Simulation summary

* In₂SrP₂ (space group No. 194), temp. 300 K: r2SCAN+rVV10 cutoff frequency for 50% of the phonon heat transport 51 cm⁻¹, cutoff frequency for 90% of the phonon heat transport 119 cm⁻¹
* Be₈OsMo₃ (space group No. 156): r2SCAN position of the reflectivity dip 490 nm, dip reflectance 55 %
* ZrInCuTe₂S (space group No. 63): r2SCAN average QTAIM atomic volume of Cu 13.8 Å³, average QTAIM atomic volume of In 26.3 Å³, average QTAIM atomic volume of Zr 14.3 Å³, average QTAIM atomic volume of Te 36.0 Å³, average QTAIM atomic volume of S 23.8 Å³
* Ta2PdSi2 (space group Immm): r2SCAN V/N 15.0 Å³ per atom
* calcite-type ScBO₃: r2SCAN, quasi-harmonic to first order r²SCAN orientation-averaged coefficient of linear thermal expansion at 300 K 5.0 ppm/K, average linear thermal expansion coefficient from 300 to 1000 K calculated with r2SCAN 6.4 ppm/K, r2SCAN-calculated mean Grüneisen constant at 300 K 0.96, r2SCAN thermal pressure coefficient at 300 K 2.48 MPa/K, axial thermal expansivity along a at T = 300 K from r²SCAN 2.0 ppm/K, linear thermal expansion coefficient along the b axis at 300 K (r2SCAN) 2.0 ppm/K; vs measured: linear thermal expansion coefficient 1.24 10⁻⁶/K (calcite type, in the basal plane, 298 K)
* Mo₂Nb₆Hf (100) (space group No. 12), 9.8-Å-thick slab: PBEsol surface energy σ 3.03 J/m2
* GaAg₂Ba (space group No. 166): r2SCAN real permittivity ε′ at 633 nm -8.3, optical dielectric constant (imaginary part, 633 nm) 9.5
* AlZnCa₂ (space group No. 123): r2SCAN real permittivity ε′ at 633 nm -0.11, optical dielectric constant (imaginary part, 633 nm) 11
* Zn₄Gd₈Ba₅O₂₁ (space group No. 87): r2SCAN heat capacity per unit mass at constant volume and 298 K 0.319 J g⁻¹ K⁻¹
* Bi₃SbO₇ (space group No. 2), O vacancy (V_O), Wyckoff position 2i (0.47, 0.38, 0.18): r2SCAN with HSE06 band edges (remark: further charges may be stable) emission FWHM at 300 K for hole capture in charge state 0 0.47 eV
* AuInSi2Te6 (space group C2/c): r2SCAN+rVV10 bulk modulus B 22 GPa
* hexagonal Zn(0001)/cubic Ag₂O(110) junction: r2SCAN+rVV10 (remark: this method failed a lab check: work of separation) interface separation energy 1.66 J/m2